{"formula": "Rb3BiPu2O9", "sg": "C2, no. 5", "xc": "r2SCAN+U", "computed minimum direct energy gap [eV]": 1.38, "computed energy gap including spin-orbit interaction [eV]": 1.08}
{"formula": "Ca2GaRhO6", "sg": "P21/c, no. 14", "xc": "HSE06", "computed minimum direct energy gap [eV]": 0.84}
{"formula": "YCu2O4", "sg": "C2/c", "xc": "HSE06", "computed minimum direct energy gap [eV]": 2.16, "crystallographic density D_x [g/cm^3]": 6.13}
{"formula": "C6H12O2", "sg": "P-1", "xc": "HSE06", "computed minimum direct energy gap [eV]": 7.19, "computed energy gap including spin-orbit interaction [eV]": 7.12}
{"formula": "Ba2LaInTe5", "sg": "Cmc21", "xc": "HSE06", "computed minimum direct energy gap [eV]": 1.33, "computed energy gap including spin-orbit interaction [eV]": 1.09, "computed E_g^dir (with SOC) [eV]": 1.09}
{"formula": "BaZn3(CO3)4", "sg": "R32, no. 155", "xc": "HSE06", "computed minimum direct energy gap [eV]": 6.06, "computed energy gap including spin-orbit interaction [eV]": 5.90}
{"formula": "CuNi2Mn3(PO4)6", "sg": "P1, no. 1", "xc": "HSE06", "computed minimum direct energy gap [eV]": 1.06}
{"formula": "silver antimony selenide", "sg": "C2/c, no. 15", "xc": "HSE06", "computed minimum direct energy gap [eV]": 0.51, "computed energy gap including spin-orbit interaction [eV]": 0.40, "computed E_g^dir (with SOC) [eV]": 0.50, "experiment": "AgSbSe2 (Fm-3m): band gap 0.58 eV (298 K)"}
{"formula": "MnCl4", "sg": "P2/c", "xc": "HSE06", "computed minimum direct energy gap [eV]": 1.75}
{"formula": "FePTe", "sg": "P21/c, no. 14", "xc": "HSE06", "computed minimum direct energy gap [eV]": 1.86, "computed energy gap including spin-orbit interaction [eV]": 1.71, "computed E_g^dir (with SOC) [eV]": 1.85}
{"formula": "SrSn4Te5", "sg": "Immm", "xc": "HSE06", "computed minimum direct energy gap [eV]": 0.74, "computed energy gap including spin-orbit interaction [eV]": 0.49, "computed E_g^dir (with SOC) [eV]": 0.49}
{"formula": "La6MoO12", "sg": "R-3, no. 148", "xc": "GW (G₀W₀@r2SCAN)", "computed minimum direct energy gap [eV]": 4.18, "QP weight at the VBM": 0.75, "quasiparticle residue at the bottom of the conduction band": 0.76, "computed energy gap including spin-orbit interaction [eV]": 4.15, "computed E_g^dir (with SOC) [eV]": 4.15}
{"formula": "CsLa2CuSe3S", "sg": "Cmcm, no. 63", "xc": "HSE06", "computed minimum direct energy gap [eV]": 1.86, "computed energy gap including spin-orbit interaction [eV]": 1.86}
{"formula": "Tl4CdI6", "sg": "P4/mnc, no. 128", "case": "on the r2SCAN+rVV10 structure", "xc": "r2SCAN with spin-orbit coupling", "computed minimum direct energy gap [eV]": 1.98, "experiment": "band gap 2.8 eV (direct)"}
{"formula": "Na3AgF7", "sg": "Cm, no. 8", "xc": "HSE06", "computed minimum direct energy gap [eV]": 1.22}
{"formula": "molybdenum tribromide", "sg": "Pmmn, no. 59", "xc": "revPBE+D3", "computed minimum direct energy gap [eV]": 1.40}